DFT results

Q: What does PBEsol+DMFT give for FeGe2 (I4/mcm)?
A: The electronic heat capacity coefficient γ is 33.21 mJ/(mol K²).

Task: estimate the PBEsol+DMFT result for Ta5Mn4Fe (P4/mmm).
Answer: electronic heat capacity coefficient γ 13.97 mJ/(mol K²)

Q: What does PBEsol+DMFT give for MgTi4O8 (F-43m)?
A: The electronic heat capacity coefficient γ is 26.48 mJ/(mol K²).

Q: What does PBEsol+DMFT give for Zr3Fe2Ni (I4/mmm)?
A: The electronic heat capacity coefficient γ is 13.584 mJ/(mol K²).

Task: estimate the PBEsol+DMFT result for ScZnCoGa (F-43m).
Answer: electronic heat capacity coefficient γ 10.416 mJ/(mol K²)

Task: estimate the PBEsol+DMFT result for ZrNbTa2Si2 (P4mm).
Answer: electronic heat capacity coefficient γ 6.588 mJ/(mol K²)

Task: estimate the PBEsol+DMFT result for RuB (P6_3/mmc).
Answer: electronic heat capacity coefficient γ 1.340 mJ/(mol K²)

Q: What does PBEsol+DMFT give for TaCo2Al (Fm-3m)?
A: The electronic heat capacity coefficient γ is 19.984 mJ/(mol K²).

Task: estimate the PBEsol+DMFT result for ZrFe2Ga (Fm-3m) (in the TiFe2Ga lattice) (remark: doubtful: a control may not isolate what it is meant to, or may not be quite as described).
Answer: electronic heat capacity coefficient γ 21.624 mJ/(mol K²)

Task: estimate the PBEsol+DMFT result for La2LuNi2 (Cmmm).
Answer: electronic heat capacity coefficient γ 9.370 mJ/(mol K²)

Q: What does PBEsol+DMFT give for Ti8GaN4 (I4/m)?
A: The electronic heat capacity coefficient γ is 22.09 mJ/(mol K²).

Task: estimate the PBEsol+DMFT result for a (11-20)-oriented surface of Ti2FeCoSb2 (R3m) (film 4.1 angstroms in thickness).
Answer: electronic heat capacity coefficient γ 41.598 mJ/(mol K²)

Task: estimate the PBEsol+DMFT result for TaCoIr (Cmmm).
Answer: electronic heat capacity coefficient γ 4.188 mJ/(mol K²)

Task: estimate the PBEsol+DMFT result for WTiO4 (Imm2).
Answer: electronic heat capacity coefficient γ 4.770 mJ/(mol K²)

Q: What does PBEsol+DMFT give for BaVS2H (P4/mmm)?
A: The electronic heat capacity coefficient γ is 29.755 mJ/(mol K²).

Task: estimate the PBEsol+DMFT result for delta′-NbN (P6_3/mmc) ((11-20) biaxial strain, ε = +0.5%).
Answer: electronic heat capacity coefficient γ 1.054 mJ/(mol K²)
In the lab, unstrained NbN (phase not stated) shows a Sommerfeld coefficient of 2.6 mJ/(mol K²) (low-temperature specific heat).

Q: What does PBEsol+DMFT give for a (100)-oriented surface of VCoPtPd (I-4m2) (film 7.5 angstroms in thickness)?
A: The electronic heat capacity coefficient γ is 29.344 mJ/(mol K²).

Q: What does PBEsol+DMFT give for RhTeS2 (C2/m)?
A: The electronic heat capacity coefficient γ is 2.856 mJ/(mol K²).

Task: estimate the PBEsol+DMFT result for Zr2NbIn (P4/mmm).
Answer: electronic heat capacity coefficient γ 9.196 mJ/(mol K²)

Task: estimate the PBEsol+DMFT result for Pd3Sn7 (Im-3m).
Answer: electronic heat capacity coefficient γ 11.59 mJ/(mol K²)

Q: What does PBEsol+DMFT give for FeAlSe3 (Cmc21)?
A: The electronic heat capacity coefficient γ is 14.035 mJ/(mol K²).

Q: What does PBEsol+DMFT give for CaFe2C2 (I4/mmm)?
A: The electronic heat capacity coefficient γ is 6.480 mJ/(mol K²).

Task: estimate the PBEsol+DMFT result for NiGe2 (C2/m) (+3% strain along [100], no Poisson relaxation).
Answer: electronic heat capacity coefficient γ 2.673 mJ/(mol K²)

Q: What does PBEsol+DMFT give for NbRh3 (Pm-3m)?
A: The electronic heat capacity coefficient γ is 5.824 mJ/(mol K²).